Calculated properties

* Ca2CuPt3Sb4 (space group P-4m2): r²SCAN E above hull 113 meV per atom, cohesion energy 4.23 eV per atom, total DOS at the Fermi energy 0.31 per eV per atom, unrenormalized Sommerfeld coefficient γ_0 7.2 mJ/(mol K²), density ρ 9.01 g/cm^3, SOC-corrected formation energy -0.676 eV per atom
* Rh2AuBi2 (space group P4/mbm): r²SCAN E above hull 157 meV per atom, cohesion energy 3.77 eV per atom, total DOS at the Fermi energy 0.59 per eV per atom, unrenormalized Sommerfeld coefficient γ_0 6.90 mJ/(mol K²), density ρ 13.76 g/cm^3, SOC-corrected formation energy 0.082 eV per atom
* Ga2Pt4ScZr (space group P-6m2): r²SCAN E above hull 6 meV per atom, cohesion energy 5.86 eV per atom, total DOS at the Fermi energy 0.50 per eV per atom, unrenormalized Sommerfeld coefficient γ_0 9.36 mJ/(mol K²), density ρ 12.79 g/cm^3, SOC-corrected formation energy -1.079 eV per atom
* Sr2Ga5Ge (space group Cmcm): r²SCAN E above hull 52 meV per atom, cohesion energy 3.19 eV per atom, total DOS at the Fermi energy 0.28 per eV per atom, unrenormalized Sommerfeld coefficient γ_0 5.28 mJ/(mol K²), density ρ 5.49 g/cm^3